DFT results

| Formula | Space group | Theory | Valence-band separation E$_{v1}$ − E$_{v2}$ [eV] |
|---|---|---|---|
| C4H6AgN3 | I-42d | r2SCAN+rVV10 | 0.00 |
| LaAlO$_3$ | Imma | r²SCAN | 0.01 |